* ordered Cd0.5Zn0.5S0.75Se0.25 (Pmm2, No. 25): DFT-PBEsol (remark: doubtful) mean high-frequency relative permittivity 6.652, mean long-wavelength refractive index 2.579
* hexagonal Ta4AlC3(0001)/orthorhombic antimony selenide (100): r2SCAN+rVV10 closest atomic contact across the interface 2.52 Å, dipole potential step across the interface -0.0564 eV
* Ba4Ru3O10 (Cmce), (001) surface, ending in half a plane of O over RuO2: DFT-r2SCAN magnetization integrated within the sphere around each topmost Ru atom 1.04 μ_B
* CoGa3 (P4_2/mnm, No. 136): HSE06+D3 magnetic moment 0.0 μB per atom